Simulation summary

1. Ag$_{3}$In (I4/mmm, #139): SevenNet-0 (machine-learned potential) cell volume V 152.2 Å³, number of atoms in the cell 8
2. La2AgO (Cmcm): r2SCAN meta-GGA cell volume V 361.1 Å³, number of atoms in the cell 16
3. CuLiSi$_{4}$P$_{6}$ (Cm, #8): optB86b-vdW cell volume V 443.1 Å³, number of formula units Z 2, volume per atom 18.46 Å³
4. Ca$_{3}$O$_{2}$Se (P-3m1, #164): WC cell volume V (6 atoms) 101.8 Å³